Formula, Symmetry, Theory, Result, experiment
HoB3O6, R-3, r2SCAN+rVV10, shear modulus 12 GPa; Young's modulus 32 GPa, -
CoBe12, I4/mmm, r²SCAN, shear modulus 120 GPa; Young's modulus 277 GPa; Poisson ratio 0.15; density 2.67 g/cm³; hydrostatic bulk modulus 133 GPa; universal anisotropy index 0.28, density 2.493 g/cm³ (X-ray density)
ErRhGe, Pnma, r²SCAN, shear modulus 62.2 GPa; Young's modulus 162 GPa; Poisson ratio 0.30; density 10.4 g/cm³; hydrostatic bulk modulus 134 GPa; universal anisotropy index 0.32, -
V3MoCr2, P4/mmm, r²SCAN, shear modulus 67.3 GPa; Young's modulus 176 GPa; Poisson ratio 0.31; density 7.35 g/cm³; hydrostatic bulk modulus 153 GPa; universal anisotropy index 1.0, -
SrGeSe3, C2/m, r2SCAN+rVV10, shear modulus 16.6 GPa; Young's modulus 43.0 GPa; Poisson ratio 0.29; density 4.79 g/cm³; hydrostatic bulk modulus 32.9 GPa; universal anisotropy index 1.1, -
Te2S, C2, r²SCAN, shear modulus 9 GPa; Young's modulus 23 GPa, -
Y2AlF9, P-3m1, r²SCAN, shear modulus 37.5 GPa; Young's modulus 98.9 GPa; Poisson ratio 0.32; density 3.03 g/cm³; hydrostatic bulk modulus 90.6 GPa; universal anisotropy index 5.8, -
NaBi3V2O10, P1, r²SCAN, shear modulus 25.7 GPa; Young's modulus 64.5 GPa; Poisson ratio 0.25; density 6.30 g/cm³; hydrostatic bulk modulus 42.3 GPa; universal anisotropy index 1.7, -
V16Fe32Al15Si, Im-3m, r²SCAN, shear modulus 164 GPa; Young's modulus 401 GPa, -
V4CrGa, C2/m, r²SCAN, shear modulus 78.4 GPa; Young's modulus 194 GPa; Poisson ratio 0.24; density 6.68 g/cm³; hydrostatic bulk modulus 122 GPa; universal anisotropy index 0.25, -
Pb2In(PO4)(P2O7), P21/c, r²SCAN, shear modulus 32.5 GPa; Young's modulus 82.2 GPa; Poisson ratio 0.26; density 5.71 g/cm³; hydrostatic bulk modulus 54.7 GPa; universal anisotropy index 0.50, -
Zn2Sn2Sb3N, C2, r²SCAN, shear modulus 29 GPa; Young's modulus 74 GPa, -
SrCaSn6, P4/mmm, r²SCAN, shear modulus 26.1 GPa; Young's modulus 66.2 GPa; Poisson ratio 0.27; density 6.33 g/cm³; hydrostatic bulk modulus 47.2 GPa; universal anisotropy index 0.08, -
Ti5Pd, P4/mmm, r²SCAN, shear modulus 35.0 GPa; Young's modulus 95.5 GPa; Poisson ratio 0.36; density 5.72 g/cm³; hydrostatic bulk modulus 113 GPa; universal anisotropy index 3.4, -
V3WSe8, Cm, r2SCAN+rVV10, shear modulus 28.0 GPa; Young's modulus 69.5 GPa; Poisson ratio 0.24; density 6.53 g/cm³; hydrostatic bulk modulus 34.9 GPa; universal anisotropy index 4.0, -
CuSnAs2, I-42d, r²SCAN, shear modulus 14.9 GPa; Young's modulus 41.8 GPa; Poisson ratio 0.40; density 5.79 g/cm³; hydrostatic bulk modulus 68.1 GPa; universal anisotropy index 2.5, -
La4IrPt2, C2/m, r²SCAN, shear modulus 15.1 GPa; Young's modulus 40.5 GPa; Poisson ratio 0.34; density 9.02 g/cm³, -
Fe2Co5Ga, P4/mmm, r²SCAN, shear modulus 104 GPa; Young's modulus 265 GPa, -
Ti(SeO3)2, P21/c, r²SCAN, shear modulus 26.2 GPa; Young's modulus 66.4 GPa; Poisson ratio 0.27; density 3.94 g/cm³; hydrostatic bulk modulus 37.6 GPa; universal anisotropy index 4.7, -
spinel Lu2CdSe4, -, r2SCAN+rVV10, shear modulus 20.3 GPa; Young's modulus 55.1 GPa; Poisson ratio 0.35; density 6.80 g/cm³; hydrostatic bulk modulus 63.3 GPa; universal anisotropy index 0.91, density 6.7 g/cm³ (spinel)
ZrVIr, Imma, r²SCAN, shear modulus 82.9 GPa; Young's modulus 221 GPa; Poisson ratio 0.33; density 11.3 g/cm³; hydrostatic bulk modulus 217 GPa; universal anisotropy index 0.69, -